Simulation summary

At the MACE-MPA-0 (machine-learned potential) level, Hf$_3$ZrSn$_2$C$_2$ (#156) shows a unit cell volume of 140.5 Å³ and a number of formula units Z of 1.

According to r2SCANh, palmierite-type Sr$_3$V$_2$O$_8$ has a unit cell volume (hexagonal axes, 39 atoms) of 544.8 Å³ and a volume per atom of 13.97 Å³.

According to PET-MAD-S 1.6+D3(BJ) (machine-learned potential), Li4SrSe2F2 (P4/mmm) has a unit-cell volume (Z = 1) of 191.6 Å³.

At the SevenNet-l3i5 (machine-learned potential) level, Hg$_2$STe (#123) shows a unit-cell volume of 102.8 Å³ and a number of formula units Z of 1.

At the DFT (PBEsol) level, IrAu$_5$ (#2) shows a conventional cell volume (6 atoms) of 98.86 Å³.

At the MACE-MPA-0 (machine-learned potential) level, LaIn3 (Pm-3m) shows a unit-cell volume of 110.1 Å³, a number of formula units Z of 1 and a volume per atom of 27.53 Å³.

According to r2SCAN+SOC, Pd$_2$In$_3$ (#164) has a volume of the unit cell of 99.74 Å³ and a number of formula units Z of 1.

At the DFT (r2SCAN) level, Hf2Ge2TiO10 (R3m) shows a unit cell volume (hexagonal axes) of 437.8 Å³, a number of formula units Z of 3 and a volume per atom of 9.728 Å³.